Simulation summary

r2SCAN run on InAlP2 in R3m finished: conventional cell volume (hexagonal axes) = 553.4 Å³, number of atoms in the cell = 24, volume per atom = 23.06 Å³
r2SCAN+SOC run on HfRhPt in No. 44 finished: conventional cell volume = 98.91 Å³, number of formula units Z = 2
r2SCAN run on MnNi6Pt12 in No. 148 finished: conventional cell volume (hexagonal axes) = 796.3 Å³, number of atoms in the cell = 57
PET-OMAD-S (machine-learned potential) run on SrCa2F6 in No. 139 finished: conventional cell volume (Z = 2) = 254.3 Å³
r2SCAN run on AgCu4NiSn2 in No. 6 finished: conventional cell volume = 116.5 Å³, number of atoms in the cell = 8, volume per atom = 14.56 Å³
r2SCAN run on Sr2CoO4 in No. 14 finished: conventional cell volume (Z = 4) = 416.9 Å³
r2SCAN run on AgHg2InS4 in No. 121 finished: conventional cell volume (16 atoms) = 405.1 Å³, volume per atom = 25.32 Å³
MS2 run on CrB-type ScSi in Cmcm finished: conventional cell volume (8 atoms) = 143.8 Å³
PBEsol run on Ta3NbRu2 in No. 1 finished: conventional cell volume = 97.38 Å³, number of atoms in the cell = 6, volume per atom = 16.23 Å³
GFN1-xTB (tight binding) run on Ag7Cu in No. 139 finished: conventional cell volume = 293.0 Å³, number of formula units Z = 2, volume per atom = 18.31 Å³
PBEsol run on In2GaAl2P5 in No. 160 finished: conventional cell volume (hexagonal axes) = 668.6 Å³, number of formula units Z = 3
GAM run on α-NaAlO2 finished: conventional cell volume (hexagonal axes) = 117.8 Å³, number of formula units Z = 3
LDA run on Pb3CdS4 in No. 12 finished: conventional cell volume (16 atoms) = 372.5 Å³
r2SCAN run on NiIrP in No. 129 finished: conventional cell volume = 78.84 Å³, number of formula units Z = 2
vdW-DF run on BiIn2GaO6 in No. 146 finished: conventional cell volume (hexagonal axes, Z = 3) = 415.0 Å³
r2SCAN run on alpha-MgH2 in P42/mnm finished: conventional cell volume = 60.26 Å³, number of atoms in the cell = 6
PBE+D3(BJ) run on Ga2SeS in P-6m2 finished: conventional cell volume (8 atoms) = 183.8 Å³
r2SCAN run on Bi2Re2O9 in No. 139 finished: conventional cell volume (26 atoms) = 339.6 Å³, volume per atom = 13.06 Å³
r2SCAN run on W2RuN in No. 194 finished: conventional cell volume (Z = 2) = 100.2 Å³, volume per atom = 12.52 Å³
PBE run on cubic BaFeO3 in No. 221 finished: conventional cell volume = 62.10 Å³, number of formula units Z = 1
PBEsol run on HfMo4N5 in C2/m finished: conventional cell volume (20 atoms) = 206.6 Å³
r2SCAN run on MgGa2S4 in C2/c finished: conventional cell volume = 1769 Å³, number of atoms in the cell = 84
r2SCAN run on InSb3F18 in No. 165 finished: conventional cell volume (44 atoms) = 623.0 Å³
BEEF-vdW run on Y2Hf2Rh3 in No. 166 finished: conventional cell volume (hexagonal axes) = 451.2 Å³, number of formula units Z = 3
r2SCAN run on Co4NiPt in No. 174 finished: conventional cell volume = 69.18 Å³, number of formula units Z = 1
r2SCAN run on CaCu2Ge2 in No. 139 finished: conventional cell volume (Z = 2) = 172.2 Å³
PET-OMat-S (machine-learned potential) run on In5AlN6 in P3m1 finished: conventional cell volume = 181.9 Å³, number of formula units Z = 1
PBEsol run on Ir7Hg in No. 225 finished: conventional cell volume (Z = 4) = 470.3 Å³, volume per atom = 14.70 Å³
PBEsol run on MgMnPt2 in No. 47 finished: conventional cell volume = 58.98 Å³, number of atoms in the cell = 4
MEAM (force field) run on Al in Fm-3m finished: conventional cell volume (4 atoms) = 66.17 Å³
r2SCAN+rVV10 run on Th3IrTe2 in P4/mmm finished: conventional cell volume (Z = 1) = 159.2 Å³
HSE06 run on CsCl-type PdIn finished: conventional cell volume = 34.99 Å³, number of formula units Z = 1